Q: What does r²SCAN give for Ag3 P6 Si3 Sn2 (I-43m) (at a temperature of 300 K)?
A: The lattice thermal conductivity κl in the absence of isotopic disorder is 1.2 W/m-K, the isochoric volumetric heat capacity is 1.80 MJ/(m³ K), the heat-capacity-weighted anharmonic linewidth (% of frequency) is 2.4 and the cubic anharmonic force as a percentage of the harmonic force at classical thermal displacements is 17.